First-principles data

According to DFT (PBEsol), Cr$_2$AlGaO$_6$ (space group R3, rhombohedral) (remark: not the ground state) has a volume of the unit cell (hexagonal axes, 30 atoms) of 281.6 Å³. According to rev-vdW-DF2, S (space group Cmcm) has a volume of the conventional unit cell of 188.3 Å³ and a number of atoms in the cell of 8. According to PET-OMat-S (machine-learned potential), IrNi$_3$Ge$_2$Si$_2$ (space group Pm, monoclinic) has a cell volume (8 atoms) of 108.5 Å³. According to SevenNet-l3i5 (machine-learned potential), Hf$_2$Ti$_2$CrN$_4$ (space group Cm, monoclinic) has a unit cell volume (18 atoms) of 204.7 Å³ and a volume per atom of 11.37 Å³. According to MACE-MPA-0+D3(BJ) (machine-learned potential), ScGa3O6 (space group Cm) has a cell volume V of 226.5 Å³, a number of atoms in the cell of 20 and a volume per atom of 11.32 Å³. At the PET-MAD-S 1.6 (machine-learned potential) level, CdCuTiSe$_4$ (space group I$\bar{4}$, tetragonal) shows a conventional cell volume (14 atoms) of 359.4 Å³ and a volume per atom of 25.67 Å³. According to r2SCAN meta-GGA, Nb$_5$NiSn$_3$ (space group P6$_3$/mcm, hexagonal) has a volume of the conventional unit cell (Z = 2) of 328.3 Å³. At the DFT (PBEsol) level, ScAlGeSe (space group I-4m2) shows a unit cell volume (16 atoms) of 316.1 Å³ and a volume per atom of 19.76 Å³. According to r2SCAN meta-GGA, Cu$_2$HgGeS$_2$Se$_2$ (space group Fmm2, orthorhombic) has a unit-cell volume of 688.5 Å³ and a number of atoms in the cell of 32. At the GFN1-xTB (tight binding) level, Mo$_3$SnS$_6$Se$_2$ (space group P3m1, trigonal) (remark: doubtful: it relaxed to a cell whose proportions differ from the given one's by over 8%) shows a unit cell volume (Z = 1) of 215.5 Å³. At the r2SCAN meta-GGA level, wurtzite beryllium telluride shows a volume of the conventional unit cell of 90.80 Å³, a number of formula units Z of 2 and a volume per atom of 22.70 Å³. According to GFN1-xTB (tight binding), Sn3Si (space group R3m) has a unit cell volume (hexagonal axes) of 368.1 Å³ and a number of formula units Z of 3.